Calculated properties

cubic indium oxide, (W(In) + Sn(In)) complex by HSE06 → total magnetization for charge state q = +4 0 Bohr magnetons, total magnetization for charge state q = +3 1 Bohr magnetons
CsBaAsS4 (space group Pnma) by r²SCAN+rVV10 → hole effective mass along the b axis 0.56 m0, hole mass along the a-axis 2.0 m0, c-axis hole effective mass 24 m0
La2Au5Al5 (space group Pmmm, orthorhombic) by r²SCAN → first-neighbor distance r(Au–Al) 2.66 angstrom, first-neighbor distance r(La–Au) 3.11 angstrom
Rh6IrCu (space group C2/m, monoclinic) by r²SCAN → EFG tensor eigenvalue Vzz for Cu 0.77 ×10²¹ V/m², η of the EFG at Cu 0.82, modulus of the copper nuclear quadrupole coupling e²Qq/h 4.08 MHz, highest zero-field quadrupole resonance frequency of the Cu nuclei 2.26 MHz
cubic Laves phase PuRh2 (1 1 0), terminated by PuRh over Rh by r²SCAN → electron work function 3.22 eV
Ca3Ag9In2 (space group Immm) by r²SCAN → atomic volume 22.1 Å³/atom
Ti5NbC3 (space group C2/m, monoclinic) by r²SCAN → mean net atomic charge of Ti from Bader analysis 1.29 e, mean net atomic charge of Nb from Bader analysis 0.55 e, mean net atomic charge of C from Bader analysis -2.33 e
VS2F5 (space group P1, triclinic) by r²SCAN+U+rVV10 → logarithmic volume derivative of the magnetic moment 1.19